MACE-MPA-0 (machine-learned potential) predicts that Zn2SeS (space group P-4m2) has a volume of the conventional unit cell of 87.74 Å³ and a number of formula units Z of 1.

PET-OMAD-S+D3(BJ) (machine-learned potential) predicts that monoclinic AlGaO3 has a unit cell volume (Z = 4) of 194.8 Å³.